Compound, Theory, Co spin moment [μB]
L21 Co₂TiGa, rVV10, 0.62